Computed values

| Crystal | Symmetry | Case | Method | Remark | Result |
|---|---|---|---|---|---|
| monolayer SnO on Td-MoTe2 | - | - | r2SCAN+rVV10 with HSE06 band edges | this method failed a lab check: a barrier's change between two contacts, against spectra | Schottky barrier to the conduction band 2.424 eV; Schottky barrier to the valence band 1.564 eV |
| Mo2NiB2 | Immm | - | DFT (r2SCAN) | - | plasma energy ħω_p along a 3.2 eV; b-axis plasma energy 3.5 eV; plasma frequency ωp along c 3.3 eV |
| Ag2MgSc | P4/mmm, No. 123 | - | DFT (r2SCAN) | - | color coordinate L* 78; colour parameter a* -2; b* coordinate in CIELAB colour space 5; C* 5 |
| AlPbIO6 | P312, No. 149 | temp. 600 K | DFT (r2SCAN) | - | lattice contribution to the thermal conductivity along a within one grain of size 100 nm 2.9 W/(m·K); single-grain lattice thermal conductivity κl (b axis, 100 nm grain) 2.9 W/(m·K); κL along c in a single 100 nm grain 1.3 W/(m·K) |
| Zn4NaAs3 | R-3m, No. 166 | valence-band holes | r2SCAN+SOC | The undoped crystal's own electrons and holes change the coefficient by 10 μV/K or more up to 10¹⁹ per cm³ at 600 K and up to 10²⁰ at 900 K, and the second set's often at heavier doping and lower temperature too. Those values, of which some even have their sign reversed, hang on the gap, and on giving electrons and holes the same relaxation time. r2SCAN usually makes a gap too narrow. HSE06 gives these bands a gap of 0.66 eV | Seebeck coefficient S at room temperature and doping concentration 1e+18 cm⁻³ 358 uV/K; Seebeck coefficient S at room temperature and doping concentration 1e+19 cm⁻³ 187 uV/K; Seebeck coefficient S at room temperature and doping concentration 1e+20 cm⁻³ 90 uV/K; Seebeck coefficient S at room temperature and doping concentration 1e+21 cm⁻³ 23 uV/K |
| Ga4RhZr | Cmcm, No. 63 | - | DFT (r2SCAN) | - | electric field gradient (EFG) Vzz at zirconium nuclei 5.96 ×10²¹ V/m²; electric field gradient asymmetry η at the zirconium nucleus 0.75; magnitude of e²qQ/h at the Zr site 25.3 MHz; frequency of the uppermost Zr NQR line 6.99 MHz; electric field gradient (EFG) Vzz at rhodium nuclei 4.84 ×10²¹ V/m²; electric field gradient asymmetry η at the rhodium nucleus 0.29 |
| LiAlC2N4 | Pbcn, No. 60 | - | DFT (r2SCAN) | - | rms atomic displacement of lithium per Cartesian direction at 0 K 0.094 Å; rms atomic displacement of aluminum per Cartesian direction at 0 K 0.046 Å; rms atomic displacement of carbon per Cartesian direction at 0 K 0.054 Å; rms atomic displacement of nitrogen per Cartesian direction at 0 K 0.059 Å |
| germanium/Si1−xSnx (x = 0.09375), strained to Ge (001) | - | - | HSE06+SOC | - | conduction-band offset (Si0.90625Sn0.09375 minus Ge) -0.581 eV; calculated band gap of Ge 0.716 eV |